DFT results

tetragonal O5 Si1 Ti2 (space group I4₁/amd), gap: HSE06, wavelength: 589, thickness: 500 by r²SCAN+U with independent particles and HSE06's gap, at 589 nm → real part of the refractive index at 589 nm (provided the direct gap exceeds the photon energy) 2.05, double refraction at 589 nm (if that is longer than the direct-gap wavelength) 0.150
rhombohedral F6 Fe1 Sc1 (space group R-3), gap: HSE06, wavelength: 589, thickness: 500 by r²SCAN+U with independent particles and HSE06's gap, at 589 nm → real part of the refractive index at 589 nm (provided the direct gap exceeds the photon energy) 1.52, double refraction at 589 nm (if that is longer than the direct-gap wavelength) 0.005
monoclinic Hf4 La2 O11 (space group Cm), gap: HSE06, wavelength: 589, thickness: 500 by r²SCAN with independent particles and HSE06's gap, at 589 nm → real part of the refractive index at 589 nm (provided the direct gap exceeds the photon energy) 2.09, double refraction at 589 nm (if that is longer than the direct-gap wavelength) 0.014